DFT results

Compound & Symmetry & System & Method & Result \\
\hline
La3YO & Pm-3m & at 1.5 GPa & SCAN+rVV10 & density of states within about 0.2 eV of the Fermi energy 0.743 states/eV per atom \\
NaGdSe2 & R-3m & T = 300 K & r2SCAN+rVV10 & Λ_median of heat-carrying phonons 21 nm; median heat-carrier speed 1.7 km/s; median lifetime of the phonons responsible for heat conduction 12 ps \\